DFT-r2SCAN gives Rh5CrV2 (Amm2, No. 38) (remark: not the ground state) a unit cell volume of 215.0 Å³ and a number of atoms in the cell of 16.

DFT-PBEsol predicts that Ti3TaCN3 (P4mm, No. 99) has a unit cell volume (8 atoms) of 78.16 Å³.

DFT-r2SCAN gives TlNi5As (P4/mmm, No. 123) a unit cell volume (Z = 1) of 91.75 Å³.

DFT-PBEsol predicts that L12 TiZn3 (Pm-3m) has a unit cell volume (4 atoms) of 57.09 Å³.

DFT-r2SCAN predicts that SnGaIr (F-43m, No. 216) has a cell volume (Z = 4) of 231.0 Å³.

PET-OMat-S (machine-learned potential) predicts that WHfGe2Si2 (C2, No. 5) has a cell volume V of 188.0 Å³ and a number of formula units Z of 2.

DFT-r2SCAN gives Sc3Cu3SiSe8 (P-4, No. 81) a unit cell volume of 370.0 Å³ and a number of atoms in the cell of 15.

r²SCAN+rVV10 gives SnCs2PoSe2 (C2/m, No. 12) a volume of the unit cell (24 atoms) of 1003 Å³.

DFT-r2SCAN predicts that Sr4As2Se (I-42d, No. 122) has a conventional cell volume (Z = 4) of 844.5 Å³.

DFT-r2SCAN predicts that Re2TiB (Cmcm, No. 63) has a unit cell volume (16 atoms) of 202.9 Å³ and a volume per atom of 12.68 Å³.

DFT-r2SCAN gives GaCo3Mn4C (I4mm, No. 107) a unit cell volume of 212.9 Å³, a number of atoms in the cell of 18 and a volume per atom of 11.83 Å³.

MACE-MPA-0+D3(BJ) (machine-learned potential) predicts that ZnMgTe2 (P3m1, No. 156) has a conventional cell volume of 124.0 Å³ and a number of formula units Z of 1.

DFT-HSE06 predicts that Pd7Co (Fm-3m, No. 225) has a unit-cell volume (Z = 4) of 472.8 Å³.

DFT-PBEsol predicts that PdLiPt3 (P2/m, No. 10) has a volume of the conventional unit cell of 142.8 Å³, a number of atoms in the cell of 10 and a volume per atom of 14.28 Å³.

DFT (LDA) predicts that SrCaVO4 (I4mm) has a volume of the unit cell (14 atoms) of 166.4 Å³.

PBE+D3 gives Bi2Sb2S3Te3 (Cm, No. 8) a unit cell volume of 586.1 Å³ and a number of formula units Z of 2.

vdW-DF3-opt2 predicts that IrTe2 (P-3m1, No. 164) has a cell volume V (3 atoms) of 73.32 Å³ and a volume per atom of 24.44 Å³.

MACE-MPA-0+D3(BJ) (machine-learned potential) predicts that SnMg4SiO8 (F-43m, No. 216) has a cell volume V of 592.1 Å³ and a number of formula units Z of 4.

DFT-PBE predicts that fluorite-type Ga2Pt has a unit cell volume of 217.3 Å³ and a number of atoms in the cell of 12.

LAK gives TiZrPb2O6 (Imm2, No. 44) a unit cell volume (20 atoms) of 277.9 Å³ and a volume per atom of 13.90 Å³.

r²SCAN+rVV10 gives Ge3As2Se3 (P-1, No. 2) a cell volume (48 atoms) of 1238 Å³.

DFT-r2SCAN gives RuIn2BaO6 (Pnma, No. 62) a unit-cell volume of 1096 Å³, a number of formula units Z of 8 and a volume per atom of 13.70 Å³.

DFT-r2SCAN predicts that Co6Pa8Th (R-3, No. 148) has a unit cell volume (hexagonal axes, Z = 3) of 873.5 Å³ and a volume per atom of 19.41 Å³.

DFT-r2SCAN predicts that SnSc3 (Pm-3m, No. 221) has a unit cell volume (4 atoms) of 91.97 Å³ and a volume per atom of 22.99 Å³.